Simulation summary

monoclinic carborundum (SiC) (Cm, monoclinic) by PET-MAD-S 1.6 (machine-learned potential) → volume of the unit cell 126.4 Å³, number of formula units Z 6
rhombohedral SrLa2Y5NiBi6S2 (R3m, rhombohedral) by r²SCAN+rVV10 → volume of the unit cell (hexagonal axes) 1481 Å³, number of formula units Z 3
orthorhombic Pd2CuAl (Pmmm, orthorhombic) by r2SCAN meta-GGA → unit-cell volume 54.35 Å³, number of formula units Z 1, volume per atom 13.59 Å³
tetragonal Mn3Co7 (P4/mmm, tetragonal) by PET-OMat-S (machine-learned potential) (remark: not the ground state) → unit cell volume (10 atoms) 107.7 Å³